[r2SCAN meta-GGA] Bi2La2O2Sr (I4/mmm, No. 139): unit cell volume (Z = 2) = 381.1 Å³
[r2SCAN meta-GGA] GeHf3O8 (Pmmm, No. 47): cell volume = 140.6 Å³, number of formula units Z = 1
[r2SCAN meta-GGA] MAX-phase CGeTi2: conventional cell volume = 106.4 Å³, number of formula units Z = 2, volume per atom = 13.30 Å³
[DFT (PBEsol)] MoNb3 (Cmcm, No. 63): conventional cell volume (Z = 4) = 269.4 Å³